Calculated properties

hexagonal La3CoSiS7 (space group No. 173) was studied in r2SCAN, where its principal component of the electric field gradient at the lanthanum site equals -9.44 ×10²¹ V/m², its η$_Q$(La) equals 0.91, its magnitude of e²qQ/h at the La site equals 47.0 MHz, its highest nuclear quadrupole resonance frequency of lanthanum equals 9.18 MHz, its principal component of the electric field gradient at the cobalt site equals -1.05 ×10²¹ V/m² and its η$_Q$(Co) equals 0.00.
Within r2SCAN, BaMo$_2$TeO$_9$ (space group P2$_1$) is found to have a m*$_{DOS}$ (electrons) of 11 m_0, a conduction band effective density of states N$_c$ at 300 K of 9.4e+20 cm^-3, an energy separation to the next conduction band of 0.00 eV, a hole effective mass of 6.9 m_0, a valence-band density-of-states effective mass of 8.5 m_0 and an effective density of states for holes at T = 300 K of 6.2e+20 cm^-3.
Within r²SCAN+rVV10, Pmmn CuTe(001) on F-43m GaP(100), fit 3 (remark: this method failed a lab check: work of separation) is found to have a work of interfacial separation of 0.296 J/m2.
bismuth metaphosphate (space group P2$_1$/c) was studied in r2SCAN, where its hydrostatic pressure coefficient of the energy gap equals 44.4 meV/GPa, its theoretical hydrostatic deformation potential of the gap (dE_g/dlnV) equals -2.69 eV, its theoretical V(∂E$_g$^dir/∂V) equals -3.16 eV and its B equals 60.5 GPa.
Within HSE06, SrMoN$_3$ (space group P1) is found to have a theoretical band-gap energy of 1.42 eV.
Within r2SCAN, La$_2$YAlC (space group P4/mmm) is found to have an unscreened plasma energy of the conduction electrons of 1.65 eV, a lowest plasmon excitation energy of 12.02 eV, a solar absorptance α$_s$ (opaque) of 50 %, a visible light transmittance of a 10 nm film of 26 %, a width of the hyperbolic region of 0.00 eV and a ⟨ε$_2$^inter⟩ (800–2500 nm) of 24.
Within r²SCAN with HSE06 band edges, the point defect Zr$_{Zn}$ in zinc-blende ZnSe (space group F-43m) (remark: further charges may be stable) is found to have an unpaired electron count at charge +2 of 0.00, an unpaired electron count at charge +1 of 1 and an unpaired electron count at charge 0 of 2.
The (001) surface of SrMg4Ga2 (space group Cmmm) (ending in SrMg2 over Mg2Ga2) was studied in r2SCAN, where its work function φ equals 3.20 eV.
Within r2SCAN, Hf$_2$TiN$_3$ (space group I4/mmm) is found to have a principal component of the electric field gradient at the hafnium site of 2.92 ×10²¹ V/m², a η$_Q$(Hf) of 0.00, a magnitude of e²qQ/h at the Hf site of 238 MHz, a highest nuclear quadrupole resonance frequency of hafnium of 51.0 MHz, a principal component of the electric field gradient at the titanium site of -1.15 ×10²¹ V/m² and a η$_Q$(Ti) of 0.00.
Ra2LaWO6 (space group R-3m) was studied in r²SCAN+U, where its conduction-band effective mass parallel to the ab plane equals 1.5 m_0 and its c-axis electron effective mass equals 1.3 m_0.
A (100)-oriented surface of AgCuAl (space group I4mm) (film thickness 7.8 Å) was studied in EAM (force field), where its surface energy per unit area equals 1.27 J/m2.
Within r²SCAN+U, CaMgCoF$_6$ (space group P-31c) (temperature: 300 K) is found to have a κ$_{ph}$ of 6.1 W/(m K), a κ$_{lat}$ without phonon-isotope scattering of 6.1 W/(m K), a lattice thermal conductivity at a grain size of 100 nm of 4.5 W/(m K), a lattice component of thermal diffusivity of 2.2 mm²/s, a C$_V$/V of 2.74 MJ/(m³ K) and an anharmonic linewidth/frequency (heat-capacity-weighted, %) of 1.9.